First-principles data

| Compound | Space group | System | Theory | Remark | MAE per atom (> 0 for easy axis) [meV per atom] | K_MCA (> 0 for an easy axis) [MJ/m³] |
|---|---|---|---|---|---|---|
| Co₂PtNi₃ | P3m1, no. 156 | -1.2% isotropic strain within the (0001) plane | PBEsol | doubtful | 0.237 | 3.376 |
| CrFeIr6 | Pmma | 2 + 2 superlattice | PBEsol | not the ground state; doubtful | 0.223 | 2.652 |